Computed values

| Crystal | Symmetry | Case | Functional | Remark | Result |
|---|---|---|---|---|---|
| Tl2AlInSe4 | I-42m | - | rev-vdW-DF2 | doubtful: the cell and its end members may not have kept one structure | TlInSe2–TlAlSe2 mixing energy (I4/mcm endmembers as reference) 2.305 meV atom⁻¹ |
| fcc La | Fm-3m | - | DFT (PBEsol) | - | D(E) averaged from about 0.4 eV below to about 0.4 eV above EF 1.648 states/eV per atom; frequency of the highest optical mode at Γ in the computed cell 102.2 cm^-1 |
| Ag2CuSbS4 | Pmn21 | - | DFT (r2SCAN) | - | formation energy from the elements -0.2 eV per atom |
| NiFeV2O8 | P1 | - | r²SCAN+U | - | net magnetization 0.0 Bohr magnetons per atom |
| Li5Fe3O8 | P1 | - | r²SCAN+U | - | formation energy from the elements -1.9 eV per atom |
| GaAl2PN2 | P3m1 | - | DFT (LDA) | - | formation energy from the elements -0.8 eV per atom |
| TaGa3 | I4/mmm | -1.2% biaxial strain in the (001) plane | PET-MAD-S 1.6 (machine-learned potential) | - | strain-induced change in total energy 3.854 meV atom⁻¹; mean in-plane normal stress in the tension-positive convention -3.422 GPa |
| YPaO4 | P4/mmm | - | DFT (r2SCAN) | - | volume per atom 13 Å3/atom |